First-principles data

| Formula | Space group | Functional | d(log moment)/d(log volume) | Bulk modulus [GPa] |
|---|---|---|---|---|
| VCo4Ge2 | #166 | r²SCAN | 3.38 | 165 |
| MgMnIn4Se8 | #160 | r²SCAN+rVV10 | 0.08 | 62.1 |
| YRuZn | #74 | r²SCAN | 3.20 | 118 |
| V5Rh6Ge | #71 | r²SCAN | 3.17 | 224 |